Computed values

Crystal & Symmetry & Method & High-frequency dielectric constant ε$_{∞}$ & Refr. index & Optical anisotropy Δn & Below-bandgap Fresnel reflectance & Electronic polarizability α$_{e}$ [Å³ per formula unit] \\
\hline
Ni$_{2}$PtF$_{8}$ & C2/m & HSE06 & 2.80 & 1.67 & 0.104 & 0.063 & 11.6 \\